First-principles data

| crystal | space group | method | result |
|---|---|---|---|
| SrRh4Si4 | P42/nmc, No. 137 | r2SCAN meta-GGA | hull distance 96 meV/atom; E_coh per atom 5.52 eV atom⁻¹; DOS at E_F 0.43 per eV per atom; bare electronic specific heat coefficient γ 9.09 mJ/(mol K²); density 7.11 g/cm³ |
| Tl3Mg2SbTe6 | C2/m, No. 12 | r2SCAN+rVV10 | hull distance 45 meV/atom; E_coh per atom 2.85 eV atom⁻¹; DOS at E_F 0.49 per eV per atom; bare electronic specific heat coefficient γ 13.8 mJ/(mol K²); density 7.04 g/cm³; DFT+SOC formation energy -0.454 eV atom⁻¹ |
| Ta2NbTe4Se2 | P3m1 | r2SCAN+rVV10 | hull distance 63 meV/atom; E_coh per atom 4.89 eV atom⁻¹; DOS at E_F 0.45 per eV per atom; bare electronic specific heat coefficient γ 9.63 mJ/(mol K²); density 7.79 g/cm³ |
| La4SnTeSe2 | Imma, No. 74 | r2SCAN+rVV10 | hull distance 17 meV/atom; E_coh per atom 5.38 eV atom⁻¹; DOS at E_F 0.40 per eV per atom; bare electronic specific heat coefficient γ 7.52 mJ/(mol K²); density 6.35 g/cm³; DFT+SOC formation energy -1.848 eV atom⁻¹ |
| SrRhAg | Imma, No. 74 | r2SCAN meta-GGA | hull distance 49 meV/atom; E_coh per atom 3.60 eV atom⁻¹; DOS at E_F 0.71 per eV per atom; bare electronic specific heat coefficient γ 5.04 mJ/(mol K²); density 7.93 g/cm³ |
| Ni2PtGe | I4/mcm | r2SCAN meta-GGA | hull distance 9 meV/atom; E_coh per atom 5.00 eV atom⁻¹; DOS at E_F 0.36 per eV per atom; bare electronic specific heat coefficient γ 3.36 mJ/(mol K²); density 12.73 g/cm³; DFT+SOC formation energy -0.272 eV atom⁻¹ |
| TiNb2B6 | P6/mmm, No. 191 | r2SCAN meta-GGA | hull distance 0.0 meV/atom; E_coh per atom 6.96 eV atom⁻¹; DOS at E_F 0.24 per eV per atom; bare electronic specific heat coefficient γ 5.04 mJ/(mol K²); density 6.12 g/cm³ |
| CaCu4Zn4 | I4/m, No. 87 | r2SCAN meta-GGA | hull distance 81 meV/atom; E_coh per atom 2.72 eV atom⁻¹; DOS at E_F 0.37 per eV per atom; bare electronic specific heat coefficient γ 7.83 mJ/(mol K²); density 6.31 g/cm³ |
| Zr2CrZn16 | R3m | r2SCAN meta-GGA | hull distance 38 meV/atom; E_coh per atom 2.18 eV atom⁻¹; DOS at E_F 0.24 per eV per atom; bare electronic specific heat coefficient γ 10.6 mJ/(mol K²); density 7.55 g/cm³ |
| Ca6ZnGa3 | P21/m, No. 11 | r2SCAN meta-GGA | hull distance 70 meV/atom; E_coh per atom 2.59 eV atom⁻¹; DOS at E_F 0.32 per eV per atom; bare electronic specific heat coefficient γ 7.4 mJ/(mol K²); density 3.20 g/cm³ |
| La2MnPt4Sb3 | P-4m2, No. 115 | r2SCAN meta-GGA | hull distance 67 meV/atom; E_coh per atom 5.13 eV atom⁻¹; DOS at E_F 0.42 per eV per atom; bare electronic specific heat coefficient γ 9.9 mJ/(mol K²); density 11.1 g/cm³; DFT+SOC formation energy -0.960 eV atom⁻¹ |
| Rh5CuAl4 | P4/mmm, No. 123 | r2SCAN meta-GGA | hull distance 26 meV/atom; E_coh per atom 5.49 eV atom⁻¹; DOS at E_F 0.29 per eV per atom; bare electronic specific heat coefficient γ 6.8 mJ/(mol K²); density 8.70 g/cm³ |
| SrCaPt10 | Pmmm, No. 47 | r2SCAN meta-GGA | hull distance 2 meV/atom; E_coh per atom 5.65 eV atom⁻¹; DOS at E_F 0.54 per eV per atom; bare electronic specific heat coefficient γ 15.2 mJ/(mol K²); density 15.62 g/cm³; DFT+SOC formation energy -0.568 eV atom⁻¹ |
| Rh5Pt6Zn | Immm | r2SCAN meta-GGA | hull distance 24 meV/atom; E_coh per atom 5.35 eV atom⁻¹; DOS at E_F 1.22 per eV per atom; bare electronic specific heat coefficient γ 34.7 mJ/(mol K²); density 16.7 g/cm³; DFT+SOC formation energy -0.120 eV atom⁻¹ |
| Ti13Sn3 | Pm | r2SCAN meta-GGA | hull distance 28 meV/atom; E_coh per atom 4.65 eV atom⁻¹; DOS at E_F 0.79 per eV per atom; bare electronic specific heat coefficient γ 29.9 mJ/(mol K²); density 5.67 g/cm³; DFT+SOC formation energy -0.230 eV atom⁻¹ |
| SrGaF6 | Fm-3m, No. 225 | r2SCAN meta-GGA | hull distance 187 meV/atom; E_coh per atom 4.13 eV atom⁻¹; DOS at E_F 1.35 per eV per atom; bare electronic specific heat coefficient γ 25.36 mJ/(mol K²); density 2.85 g/cm³ |
| Y3InN | P63/mmc, No. 194 | r2SCAN meta-GGA | hull distance 77 meV/atom; E_coh per atom 5.01 eV atom⁻¹; DOS at E_F 0.31 per eV per atom; bare electronic specific heat coefficient γ 3.70 mJ/(mol K²); density 5.71 g/cm³ |
| Zr5Ge2 | C2/c, No. 15 | r2SCAN meta-GGA | hull distance 107 meV/atom; E_coh per atom 5.76 eV atom⁻¹; DOS at E_F 0.74 per eV per atom; bare electronic specific heat coefficient γ 12.18 mJ/(mol K²); density 6.76 g/cm³ |
| VNi6Ir2 | C2/m | r2SCAN meta-GGA | hull distance 59 meV/atom; E_coh per atom 5.34 eV atom⁻¹; DOS at E_F 0.86 per eV per atom; bare electronic specific heat coefficient γ 18.18 mJ/(mol K²); density 12.46 g/cm³; DFT+SOC formation energy -0.141 eV atom⁻¹ |
| BiSc5Te4 | Immm, No. 71 | r2SCAN+rVV10 | hull distance 61 meV/atom; E_coh per atom 4.57 eV atom⁻¹; DOS at E_F 0.66 per eV per atom; bare electronic specific heat coefficient γ 15.5 mJ/(mol K²); density 6.16 g/cm³; DFT+SOC formation energy -1.196 eV atom⁻¹ |
| Heusler ScCu2Al | - | r2SCAN meta-GGA | hull distance 0.0 meV/atom; E_coh per atom 4.29 eV atom⁻¹; DOS at E_F 0.37 per eV per atom; bare electronic specific heat coefficient γ 3.44 mJ/(mol K²); density 5.66 g/cm³ |
| Ag6Mn3Cl14 | P3, No. 143 | r2SCAN+U | hull distance 45 meV/atom; DOS at E_F 0.29 per eV per atom; bare electronic specific heat coefficient γ 15.6 mJ/(mol K²); density 3.93 g/cm³ |
| Nd3Ni6Si2 | Im-3m, No. 229 | r2SCAN meta-GGA | hull distance 33 meV/atom; DOS at E_F 0.38 per eV per atom; bare electronic specific heat coefficient γ 9.9 mJ/(mol K²); density 7.95 g/cm³ |
| YNi5Ga7 | Imm2, No. 44 | r2SCAN meta-GGA | hull distance 42 meV/atom; E_coh per atom 4.10 eV atom⁻¹; DOS at E_F 0.35 per eV per atom; bare electronic specific heat coefficient γ 10.7 mJ/(mol K²); density 8.05 g/cm³ |
| YbNi2Ge | P63/mmc, No. 194 | r2SCAN meta-GGA | hull distance 42 meV/atom; E_coh per atom 4.31 eV atom⁻¹; DOS at E_F 0.95 per eV per atom; bare electronic specific heat coefficient γ 8.96 mJ/(mol K²); density 9.17 g/cm³; DFT+SOC formation energy -0.525 eV atom⁻¹ |
| LaHg2 | P6/mmm, No. 191 | r2SCAN meta-GGA | hull distance 0.0 meV/atom; E_coh per atom 2.20 eV atom⁻¹; DOS at E_F 0.70 per eV per atom; bare electronic specific heat coefficient γ 4.92 mJ/(mol K²); density 11.26 g/cm³; DFT+SOC formation energy -0.660 eV atom⁻¹ |
| ScZr2Ru4Ga | R-3m, No. 166 | r2SCAN meta-GGA | hull distance 3 meV/atom; E_coh per atom 6.08 eV atom⁻¹; DOS at E_F 0.48 per eV per atom; bare electronic specific heat coefficient γ 9.04 mJ/(mol K²); density 9.08 g/cm³ |
| Y2Pd2B2CN | P4mm, No. 99 | r2SCAN meta-GGA | hull distance 73 meV/atom; E_coh per atom 6.06 eV atom⁻¹; DOS at E_F 0.31 per eV per atom; bare electronic specific heat coefficient γ 5.76 mJ/(mol K²); density 6.86 g/cm³ |
| InSb2Se | R3m | r2SCAN+rVV10 | hull distance 80 meV/atom; E_coh per atom 2.98 eV atom⁻¹; DOS at E_F 0.40 per eV per atom; bare electronic specific heat coefficient γ 3.72 mJ/(mol K²); density 6.35 g/cm³; DFT+SOC formation energy -0.246 eV atom⁻¹ |
| Ti5C4O | R-3m, No. 166 | r2SCAN meta-GGA | hull distance 38 meV/atom; E_coh per atom 7.04 eV atom⁻¹; DOS at E_F 0.42 per eV per atom; bare electronic specific heat coefficient γ 10.0 mJ/(mol K²); density 4.99 g/cm³ |
| Pd2PtBi4 | C2/m, No. 12 | r2SCAN+rVV10 | hull distance 46 meV/atom; E_coh per atom 3.85 eV atom⁻¹; DOS at E_F 0.42 per eV per atom; bare electronic specific heat coefficient γ 6.86 mJ/(mol K²); density 12.19 g/cm³; DFT+SOC formation energy -0.177 eV atom⁻¹ |
| CePaS3 | Pnma | r2SCAN meta-GGA | hull distance 9 meV/atom; E_coh per atom 6.00 eV atom⁻¹; DOS at E_F 0.51 per eV per atom; bare electronic specific heat coefficient γ 6.05 mJ/(mol K²); density 6.63 g/cm³; DFT+SOC formation energy -2.157 eV atom⁻¹ |